Simulation summary

CsZrSe2F in P21/m | r²SCAN+rVV10 | unit cell volume 281.9 Å³ | number of formula units Z 2 | volume per atom 28.19 Å³
lithium bismuth telluride Li6BiTe2 in P-3m1 | r²SCAN+D4 | unit cell volume 208.6 Å³ | number of atoms in the cell 9 | volume per atom 23.18 Å³
yttrium molybdenum nitride YMo4N5 in P4/mmm | DFT-PBEsol | unit cell volume (10 atoms) 175.6 Å³
intermetallic ScAl3 in R-3m | PET-OMAD-S (machine-learned potential) | unit cell volume (hexagonal axes) 202.3 Å³ | number of atoms in the cell 12 | volume per atom 16.86 Å³
rhenium boride Re3B in P63/mcm | DFT-r2SCAN | unit cell volume (Z = 4) 210.4 Å³
GaAlV2O8 in C2 | DFT-r2SCAN | unit cell volume 459.8 Å³ | number of formula units Z 2
HgZn4STe4 in R3m | r²SCAN+D3(BJ) | unit cell volume (hexagonal axes) 824.3 Å³ | number of formula units Z 3
V5CoB12 in P6/mmm | DFT-r2SCAN | unit cell volume (Z = 1) 139.7 Å³